DFT results

Formula & Symmetry & Case & Theory & Result \\
\hline
Cs2Th2S5 & Cmce & - & r2SCAN+rVV10 & magnitude of the Th quadrupole coupling constant 699 MHz; highest zero-field quadrupole resonance frequency of the Th nuclei 207 MHz \\
IrRuO$_{3}$ & P$\bar{1}$ & - & DFT (r2SCAN) & atomic volume 11.0 Å3/atom \\
Al$_{3}$PdIr$_{2}$Zr$_{3}$ & P$\bar{6}$2m & on the lattice of Zr3Co2PdAl3 & DFT (r2SCAN) & average nearest-neighbor distance 2.607 Å; average distance from the Ir site to its 9 nearest neighbors 2.700 Å \\
Sc$_{2}$GeSe$_{4}$ & Fd$\bar{3}$m & - & r2SCAN+rVV10 and r2SCAN & conduction-band Fröhlich electron–phonon coupling constant 0.471; binding energy of the electron polaron 15 meV; conduction-band polaron mass 0.68 mₑ; hole Fröhlich coupling constant 0.402; polaron binding energy E$_{p}$ (holes) 13 meV; hole polaron effective mass 0.51 mₑ \\